* ordered Hg₀.₅Cd₀.₅S (Pna2₁), lithium incorporated on the mercury sublattice (Li_Hg): r²SCAN+rVV10 with HSE06 band edges (remark: further charges may be stable) transition level above valence band (+1/-1) 0.13 eV, transition level below conduction band (+1/-1) 1.19 eV
* ordered Mg₀.₅Zn₀.₅Se (P-4m2), hydrogen in an interstitial position (Hᵢ): HSE06 hybrid DFT transition level above valence band (+1/-1) 1.88 eV, transition level below conduction band (+1/-1) 1.06 eV
* GaS (P-6m2), nitrogen incorporated on the sulfur sublattice (N_S), Wyckoff position 2i (2/3, 1/3, 0.15): r²SCAN+rVV10 with HSE06 band edges transition level above valence band (0/-1) 0.58 eV, transition level below conduction band (0/-1) 1.82 eV
* ZnInGaO₄ (R3m), iridium incorporated on the zinc sublattice (Ir_Zn): r²SCAN with HSE06 band edges (remark: further charges may be stable) transition level above valence band (+3/+2) 1.36 eV, transition level below conduction band (+3/+2) 1.65 eV, transition level above valence band (+2/+1) 2.00 eV, transition level below conduction band (+2/+1) 1.01 eV
* YSc₃O₆ (Ia-3), native scandium interstitial (Scᵢ): HSE06 hybrid DFT transition level above valence band (+3/+2) 4.26 eV, transition level below conduction band (+3/+2) 1.17 eV, transition level above valence band (+2/+1) 4.57 eV, transition level below conduction band (+2/+1) 0.86 eV, transition level above valence band (+1/0) 5.31 eV, transition level below conduction band (+1/0) 0.12 eV
* m-HfO₂, defect pair of fluorine incorporated on the oxygen sublattice and nitrogen incorporated on the oxygen sublattice (F_O–N_O): PBE0 (remark: at or just beyond a band edge in HSE06) transition level above valence band (-1/-2) 6.21 eV, transition level below conduction band (-1/-2) 0.24 eV
* CdInPS (R3m), Cd vacancy: r²SCAN+rVV10 with HSE06 band edges transition level above valence band (-1/-2) 0.98 eV, transition level below conduction band (-1/-2) 0.60 eV
* Ca₃Ge₂P₄ (P2₁/c), phosphorus vacancy (V_P), atomic position 4e: 0.0, 0.56, 0.75: r²SCAN with HSE06 band edges (remark: further charges may be stable) transition level above valence band (+1/0) 1.34 eV, transition level below conduction band (+1/0) 0.04 eV
* CuAlBr₄ (P-42c), native bromine interstitial (Brᵢ): r²SCAN+rVV10 with HSE06 band edges transition level above valence band (0/-1) 1.75 eV, transition level below conduction band (0/-1) 2.23 eV
* θ-Al2O3 (C2/m), Ga on Al's site next to a vacancy of O: r2SCAN meta-GGA (remark: Ga_Al–v_O(+2) has rearranged away from the named sites) transition level above valence band (+2/0) 1.75 eV
* CaGa₂As₂ (R-3m), silicon incorporated on the arsenic sublattice (Si_As): r²SCAN with HSE06 band edges transition level above valence band (0/-1) 0.01 eV, transition level below conduction band (0/-1) 0.39 eV
* monoclinic ZrO2 (P21/c), Ca on Zr's site next to Si on Zr's site: PBE0 (remark: the host may rearrange around Ca_Zr–Si_Zr(0)) transition level above valence band (0/-2) 1.94 eV